Ac2 Hg1 O8 Os1 in C2/m | DFT-r2SCAN | hole mass (along b) 2.4 m_e | hole mass (at 16° from a) 4.2 m_e | hole mass (at 16° from the normal to the ab plane) 9.3 m_e
Br8 Li3 Np1 in C2/m | r2SCAN+rVV10 | hole mass (at 8° from the normal to the ab plane) 3.7 m_e | hole mass (along b) 4.8 m_e | hole mass (at 8° from a) 8.4 m_e
C$_{12}$H$_{8}$N$_{2}$O$_{7}$S in Cc | r2SCAN+rVV10 | hole mass (along b) 1.9 m_e | hole mass (along a) 2.3 m_e
Ni1 O6 Pt2 Zn1 in Cmmm | r2SCAN+U | hole mass (along a) 1.1 m_e | hole mass (along c) 1.1 m_e | hole mass (along b) 1.3 m_e
Au1 Br6 Pu1 in C2/m | r2SCAN+rVV10 | hole mass (along [101]) 0.68 m_e | hole mass (along b) 2.2 m_e
Ge1 K1 Rb1 S2 Se1 in C2/m | r2SCAN+rVV10 | hole mass (along b) 1.3 m_e | hole mass (at 3° from the normal to the ab plane) 1.7 m_e | hole mass (at 3° from a) 6.2 m_e
Mg1 Na1 O6 W1 Y1 in P2$_{1}$ | DFT-r2SCAN | hole mass (along b) 4.4 m_e | hole mass (at 4° from the normal to the bc plane) 12 m_e | hole mass (at 4° from c) 32 m_e
CaLaCuTe3 in Cmcm | r2SCAN+rVV10 | hole mass (along c) 0.56 m_e | hole mass (along b) 1.4 m_e | hole mass (along a) 1.5 m_e
B2 Ge1 O6 Sr1 in R$\bar{3}$ | DFT-r2SCAN | hole mass (in the ab plane) 3.3 m_e | hole mass (along c) 10 m_e
As2 Cu1 O6 in C2/m | DFT-r2SCAN | hole mass (at 42° from c) 0.94 m_e | hole mass (at 42° from the normal to the bc plane) 12 m_e | hole mass (along b) 21 m_e
Ce1 Cs2 O4 Sr1 in P2/m | DFT-r2SCAN | hole mass (along [10−1]) 0.70 m_e | hole mass (at 7° from [101]) 8.8 m_e | hole mass (along b) 16 m_e
Fr3 O4 Os1 in I4/mmm | DFT-r2SCAN | hole mass (in the ab plane) 10 m_e | hole mass (along c) 7.5 m_e
Br8 In1 K3 Tl4 in R$\bar{3}$m | r2SCAN+rVV10 | hole mass (in the ab plane) 0.38 m_e | hole mass (along c) 0.36 m_e
Ca$_{2}$H$_{2}$(CN$_{2}$) in P$\bar{3}$m1 | DFT-r2SCAN | hole mass (in the ab plane) 2.5 m_e | hole mass (along c) 0.83 m_e
Ag2 O10 U1 W2 in Pnma | DFT-r2SCAN | hole mass (along b) 1.9 m_e | hole mass (along c) 3.6 m_e | hole mass (along a) 6.6 m_e
B3 Cs1 O9 Sr4 in Ama2 | DFT-r2SCAN | hole mass (along a) 5.0 m_e | hole mass (along c) 9.9 m_e | hole mass (along b) 27 m_e
Bi2 F8 Ra1 in C2/m | DFT-r2SCAN | hole mass (at 13° from c) 1.0 m_e | hole mass (at 13° from the normal to the bc plane) 2.2 m_e | hole mass (along b) 2.9 m_e
In1 La1 Te3 Zn1 in Cmcm | r2SCAN+rVV10 | hole mass (along a) 0.34 m_e | hole mass (along b) 0.40 m_e | hole mass (along c) 0.85 m_e
I1 Na1 O3 in P6$_{3}$ | DFT-r2SCAN | hole mass (in the ab plane) 7.5 m_e | hole mass (along c) 7.6 m_e
C$_{18}$H$_{26}$N$_{4}$NiO$_{4}$ in P$\bar{1}$ | r2SCAN+rVV10 | hole mass (along b) 13 m_e
Cl6 K2 Ru1 in C2/m | r2SCAN+rVV10 | hole mass (along b) 1.9 m_e
Nd2 O9 W2 in P2$_{1}$/c | DFT-r2SCAN | hole mass (at 18° from c) 2.2 m_e | hole mass (at 18° from the normal to the bc plane) 10 m_e | hole mass (along b) 26 m_e
Cl6 Mg1 Na1 Ti1 in C2/c | r2SCAN+U | hole mass (at 2° from a) 3.7 m_e | hole mass (along b) 17 m_e | hole mass (at 2° from the normal to the ab plane) 25 m_e
Al1 K3 Te3 in P2$_{1}$/c | r2SCAN+rVV10 | hole mass (at 10° from c) 1.2 m_e | hole mass (along b) 1.7 m_e | hole mass (at 10° from the normal to the bc plane) 6.4 m_e